DFT results

NiAs-type ZrTe in P6_3/mmc, No. 194 was studied in DFT (PBEsol), where its cell volume equals 92.62 Å³ and its number of atoms in the cell equals 4.

Within HSE06 hybrid DFT, B2 NiMn is found to have a unit cell volume (2 atoms) of 25.91 Å³.

Sc2CS in R-3m was studied in r2SCAN meta-GGA, where its unit cell volume (hexagonal axes, 12 atoms) equals 183.1 Å³.

Within r2SCAN meta-GGA, NF3 in R3m, No. 160 is found to have a cell volume V (hexagonal axes, Z = 3) of 182.9 Å³.

Within PET-OMat-S (machine-learned potential), InAlPSb in R3m is found to have a cell volume (hexagonal axes, 12 atoms) of 335.6 Å³.

the Li-Pb-Bi compound Li2PbBi in Fm-3m, No. 225 was studied in r²SCAN+rVV10, where its cell volume (Z = 4) equals 361.8 Å³.

Within SevenNet-0 (machine-learned potential), BiFe2SbO6 in Cm, No. 8 is found to have a volume of the unit cell (20 atoms) of 284.1 Å³.

WGeSi in I4mm was studied in PET-MAD-S 1.6 (machine-learned potential), where its volume of the conventional unit cell (6 atoms) equals 85.11 Å³.

Within DFT-LDA, BiSbV2O8 in P2, No. 3 is found to have a volume of the unit cell (Z = 1) of 168.0 Å³.

tantalum cobalt phosphide (TaCo2P2) in P-3m1, No. 164 was studied in DFT (PBEsol), where its volume of the unit cell (5 atoms) equals 64.13 Å³.

Within CHGNet 0.3.0 (machine-learned potential), ruthenium bismuth oxide (RuBi6O12) in R-3, No. 148 is found to have a volume of the unit cell (hexagonal axes, Z = 3) of 889.9 Å³ and a volume per atom of 15.61 Å³.

Within r2SCAN meta-GGA, Si4As7N in R3, No. 146 is found to have a unit cell volume (hexagonal axes, Z = 3) of 610.5 Å³.

Within TM, Sc6TeSe in Amm2, No. 38 is found to have a cell volume V of 353.2 Å³, a number of formula units Z of 2 and a volume per atom of 22.07 Å³.

Within r2SCAN meta-GGA, manganese iron sulfide (Mn5Fe2S8) in I4/mmm, No. 139 is found to have a cell volume V (30 atoms) of 519.6 Å³.

Within PBEsol+D3(BJ), Cs2SiAsP in Ima2, No. 46 is found to have a volume of the conventional unit cell (Z = 4) of 626.0 Å³ and a volume per atom of 31.30 Å³.

the La-Gd-Y-Bi compound LaGdY2Bi2 in C2/m, No. 12 was studied in DFT (PBEsol), where its cell volume V (Z = 2) equals 348.5 Å³.

titanium molybdenum sulfide (Ti2Mo3S10) in Cm, No. 8 was studied in r2SCAN meta-GGA, where its unit cell volume (30 atoms) equals 576.3 Å³.

BaAgAs2 in Cmcm was studied in r²SCAN+rVV10, where its unit cell volume (16 atoms) equals 399.2 Å³.

Within DFT-LDA, SrHOI in P6_3mc, No. 186 is found to have a unit cell volume of 167.7 Å³ and a number of atoms in the cell of 8.

the Hf-Mo compound HfMo3 in Immm, No. 71 was studied in r²SCAN+SOC, where its unit cell volume equals 134.0 Å³, its number of formula units Z equals 2 and its volume per atom equals 16.75 Å³.

LiAsSe2 in Cc, No. 9 was studied in r²SCAN+rVV10, where its cell volume (16 atoms) equals 351.2 Å³.

Within HSE06 hybrid DFT, zirconium silicide (ZrSi) in P2_1/m, No. 11 is found to have a conventional cell volume (4 atoms) of 69.77 Å³.

Y3GeN in Pm-3m, No. 221 was studied in r2SCAN meta-GGA, where its unit-cell volume (Z = 1) equals 104.3 Å³.

Hg4SeTe3 in R3m, No. 160 was studied in DFT (PBEsol), where its conventional cell volume (hexagonal axes, 24 atoms) equals 796.6 Å³.